Formula  Space group  System  Theory  Remark  Seebeck coefficient (1e+18 cm⁻³ doping, 900 K) [μV/K]  Seebeck coefficient (1e+19 cm⁻³ doping, 900 K) [μV/K]  Seebeck coefficient (1e+20 cm⁻³ doping, 900 K) [μV/K]  Seebeck coefficient (1e+21 cm⁻³ doping, 900 K) [μV/K]
cubic Zr3PbO4F6  Fm-3m  hole-type charge carriers  HSE06 + spin-orbit coupling  -  606  409  218  74
zinc blende HgTe  -  hole-type charge carriers  r²SCAN + spin-orbit coupling  The undoped crystal's own electrons and holes change the coefficient by 10 μV/K or more up to 10¹⁹ per cm³ at 300 K, up to 10¹⁹ at 600 K and up to 10²⁰ at 900 K, and the second set's often at heavier doping and lower temperature too. Those values, of which some even have their sign reversed, hang on the gap, and on giving electrons and holes the same relaxation time. r2SCAN can close a real gap. HSE06 gives these bands no gap  -34  6  158  81
Ag2Cr2O7  P-1  electrons  r²SCAN + spin-orbit coupling  The undoped crystal's own electrons and holes change the coefficient by 10 μV/K or more up to 10¹⁸ per cm³ at 900 K, and the second set's often at heavier doping and lower temperature too. Those values hang on the gap, and on giving electrons and holes the same relaxation time. r2SCAN usually makes a gap too narrow. HSE06 gives these bands a gap of 2.42 eV; The electrons are so heavy that they may hop rather than move in bands, which the calculation assumes  -707  -620  -423  -224
monoclinic Se2S  C2  hole-type charge carriers  r²SCAN + spin-orbit coupling  -  727  530  332  142